Calculated properties

Al₃AsTe₃ (#8) / r2SCAN+rVV10 / frequency of the highest phonon mode: 397 cm^-1 / highest Γ-point LO phonon wavenumber: 392 cm^-1 / average phonon wavenumber: 189 cm^-1 / equivalent Debye temperature for the first phonon frequency moment: 363 K / max. phononic bandgap width: 76 cm^-1 / E_ZPE: 35.2 meV per atom
CaSnVF6 (P-31c) / r2SCAN+U (remark: has imaginary modes) / minimum phonon frequency (negative if imaginary): -63 cm^-1 / frequency of the highest phonon mode: 474 cm^-1 / highest Γ-point LO phonon wavenumber: 474 cm^-1